Simulation summary

* C$_{15}$H$_{13}$BrCl$_2$N$_2$O$_3$ [No. 2]: r²SCAN+rVV10 E$_{form}$ -0.2 eV/atom
* Ca$_4$IrSn$_8$ [No. 25]: r2SCAN meta-GGA E$_{form}$ -0.5 eV/atom
* FrVS2 [C2/c]: r²SCAN+rVV10 E$_{form}$ -1.3 eV/atom
* Cr2Pd2AgAu3 [Fmmm]: rVV10 (remark: doubtful: it includes the strain energy of another functional's geometry) E$_{form}$ 0.1 eV/atom
* SrPd5In7 [Imm2]: r2SCAN meta-GGA E$_{form}$ -0.5 eV/atom
* Ca2Pd3GaSi4 [P-4m2]: r2SCAN meta-GGA E$_{form}$ -0.7 eV/atom
* Zr$_2$NbMoS$_8$ [No. 44]: optPBE-vdW (remark: doubtful: it includes the strain energy of another functional's geometry) E$_{form}$ -1.3 eV/atom
* FeZn$_8$ [No. 71]: r2SCAN meta-GGA E$_{form}$ 0.0 eV/atom